Q: What does r2SCAN meta-GGA give for PaS2 in P-62m?
A: The Fermi-level DOS including spin-orbit effects is 0.41 per eV per atom.

Task: estimate the r2SCAN meta-GGA result for orthorhombic Ga4IrBa in Pmma, orthorhombic.
Answer: Fermi-level DOS including spin-orbit effects 0.34 per eV per atom

Q: What does r2SCAN meta-GGA give for tetragonal IrLa2 in P4_2/mnm, tetragonal?
A: The Fermi-level DOS including spin-orbit effects is 0.80 per eV per atom and the atomisation energy per atom including spin-orbit effects is 5.35 eV/atom.

Q: What does r2SCAN meta-GGA give for Zr3AuIn2 in P4/mmm?
A: The Fermi-level DOS including spin-orbit effects is 0.67 per eV per atom.